DFT results

| Compound | Symmetry | System | Functional | E_vac − E_F [eV] |
|---|---|---|---|---|
| ScZn12 | I4/mmm | (100) surface, ending in half a plane of Zn over Zn and 4 Zn | r2SCAN | 4.39 |
| orthorhombic YPd₂Si | Pnma | (1 1 1) facet | r2SCAN | 3.74 |
| C15 Laves phase BaPd₂ | Fd3̄m | (3 1 1) facet | r2SCAN | 2.80 |
| tetragonal Sr₃W₂N₆ | I4/mmm | (0 0 1) facet, top layer N, then Sr | r2SCAN | 2.15 |
| YRu3B2 | P6/mmm | (11-20) surface, ending in half a plane of Ru over YRuB2 | r2SCAN | 3.94 |
| rhombohedral Nb₂GaC (niobium gallium carbide) | R3m | (0001) facet, top layer Nb, then C | r2SCAN | 4.77 |
| monoclinic Pd₃AuSn | C2/c | (0 0 1) facet, film thickness 9.2 Å | vdW-DF-cx | 4.90 |
| Ti3Sn | Pm-3m | (221) surface | r2SCAN | 3.94 |